Simulation summary

- hexagonal Ce1 Cu1 Pb1 [No. 194]: DFT (r2SCAN) Fermi-level density of states g(EF) in the presence of SOC 0.15 per eV per atom
- NiPt2Sn4 [R-3m]: DFT (r2SCAN) Fermi-level density of states g(EF) in the presence of SOC 0.33 per eV per atom
- tetragonal Hf1 Mn5 Ta4 [No. 123]: DFT (r2SCAN) Fermi-level density of states g(EF) in the presence of SOC 0.42 per eV per atom, cohesive energy Ec including the spin-orbit interaction 5.33 eV/atom
- orthorhombic Au1 In5 Y6 [No. 65]: DFT (r2SCAN) Fermi-level density of states g(EF) in the presence of SOC 0.68 per eV per atom
- hexagonal As1 Pt1 Sm1 [No. 194]: DFT (r2SCAN) Fermi-level density of states g(EF) in the presence of SOC 0.27 per eV per atom
- monoclinic As1 Fe1 Sb1 [No. 14]: DFT (r2SCAN) Fermi-level density of states g(EF) in the presence of SOC 0.16 per eV per atom
- monoclinic F12 Sr1 Tl2 V3 [No. 12]: r2SCAN+U Fermi-level density of states g(EF) in the presence of SOC 0.21 per eV per atom
- TaNiAu [C2/m]: DFT (r2SCAN) Fermi-level density of states g(EF) in the presence of SOC 0.57 per eV per atom
- orthorhombic Ag2 Ba1 In1 Sn1 [No. 44]: DFT (r2SCAN) Fermi-level density of states g(EF) in the presence of SOC 0.45 per eV per atom
- BaMgAu2Sn [I-4m2]: DFT (r2SCAN) Fermi-level density of states g(EF) in the presence of SOC 0.46 per eV per atom
- monoclinic F8 Hg2 Na1 [No. 12]: r2SCAN+rVV10 Fermi-level density of states g(EF) in the presence of SOC 0.31 per eV per atom
- tetragonal Ir1 Li1 Pu1 [No. 129]: DFT (r2SCAN) Fermi-level density of states g(EF) in the presence of SOC 0.88 per eV per atom